{"compound": "orthorhombic V2TaSi6(0 0 1)", "space_group": "C222", "system": "thickness t = 6.4 Å", "method": "PBEsol+DMFT", "largest long-lived d-shell local moment in the paramagnetic state [μB]": 0.718, "maximum short-time (τ = 0) d-shell moment [μB]": 2.015, "quasi-particle mass in units of the bare band mass": 1.404}
{"compound": "orthorhombic CdTl5Fe", "space_group": "Ama2", "method": "PBEsol+DMFT", "largest long-lived d-shell local moment in the paramagnetic state [μB]": 2.569, "maximum short-time (τ = 0) d-shell moment [μB]": 2.725}
{"compound": "rhombohedral CrLa2CaO6", "space_group": "R-3", "method": "PBEsol+DMFT", "largest long-lived d-shell local moment in the paramagnetic state [μB]": 1.951, "maximum short-time (τ = 0) d-shell moment [μB]": 2.285}
{"compound": "TaIrCo4", "space_group": "F-43m", "system": "+1.5% biaxial strain in the (001) plane", "method": "PBEsol+DMFT", "largest long-lived d-shell local moment in the paramagnetic state [μB]": 0.562, "maximum short-time (τ = 0) d-shell moment [μB]": 1.532, "quasi-particle mass in units of the bare band mass": 1.758}